{"compound": "CdHgSTe", "space_group": "Pmm2", "method": "r²SCAN+SOC", "volume of the conventional unit cell [Å³]": 240.1, "number of atoms in the cell": 8}
{"compound": "Sc5Si3", "space_group": "#193", "method": "HSE", "conventional cell volume (16 atoms) [Å³]": 311.8}
{"compound": "Al4PAsSb2", "space_group": "I-42m", "method": "PET-OMat-S+D3(BJ) (machine-learned potential)", "unit cell volume (16 atoms) [Å³]": 401.3, "volume per atom [Å³]": 25.08}
{"compound": "Zr2SSe3", "space_group": "#6", "method": "r²SCAN+rVV10", "conventional cell volume [Å³]": 150.3, "number of formula units Z": 1}
{"compound": "FeNi3Si2P10", "space_group": "#2", "method": "r²SCAN", "cell volume [Å³]": 235.0, "number of formula units Z": 1}
{"compound": "4H-silicon carbide", "space_group": "#186", "method": "r²SCAN", "unit cell volume [Å³]": 82.65, "number of formula units Z": 4}
{"compound": "high tridymite (silica)", "method": "HSE", "volume of the conventional unit cell [Å³]": 202.3, "number of formula units Z": 4, "volume per atom [Å³]": 16.86}
{"compound": "K4La3PuO8", "space_group": "R-3m", "method": "r²SCAN+U", "volume of the unit cell (hexagonal axes) [Å³]": 878.9, "number of formula units Z": 3, "volume per atom [Å³]": 18.31}
{"compound": "Cu4ZnHgSn2Se4Te4", "space_group": "#38", "method": "PET-OMat-S (machine-learned potential)", "cell volume V [Å³]": 878.2, "number of atoms in the cell": 32}
{"compound": "CSi3", "space_group": "#187", "method": "PET-MAD-S 1.6 (machine-learned potential)", "unit cell volume (Z = 2) [Å³]": 116.9}
{"compound": "AgAu3In", "space_group": "#15", "method": "r²SCAN", "cell volume [Å³]": 364.6, "number of atoms in the cell": 20}
{"compound": "CdAlSbTe", "space_group": "#29", "method": "HSE", "unit cell volume (Z = 4) [Å³]": 512.2}
{"compound": "AuAsS", "space_group": "#8", "method": "optB88-vdW", "volume of the conventional unit cell [Å³]": 256.6, "number of atoms in the cell": 12}
{"compound": "YAgGa", "space_group": "C2/m", "method": "SevenNet-0 (machine-learned potential)", "cell volume [Å³]": 258.3, "number of formula units Z": 4}
{"compound": "Ba2IrS6", "space_group": "#225", "method": "MACE-MPA-0 (machine-learned potential)", "conventional cell volume [Å³]": 849.6, "number of atoms in the cell": 36, "volume per atom [Å³]": 23.60}
{"compound": "Cu2SiTe2S", "space_group": "#9", "method": "r²SCAN+rVV10", "cell volume V [Å³]": 542.9, "number of atoms in the cell": 24}